First-principles data

We ran DFT (r2SCAN) on tetragonal Ni9SiSb2 (space group #123) and found that its energy above hull is 40 meV/atom, its cohesive energy is 4.49 eV/atom, its states at Fermi level is 0.64 per eV per atom, its unenhanced Sommerfeld coefficient is 18.0 mJ/(mol K²), its density is 9.34 g/cm³ and its formation energy with spin-orbit coupling is -0.189 eV/atom.